Simulation summary

RPBE run on Pd2Pt3Ga (No. 193), (0001) face finished: energy of sulfur adsorption with the revised Perdew–Burke–Ernzerhof (RPBE) functional = -1.16 eV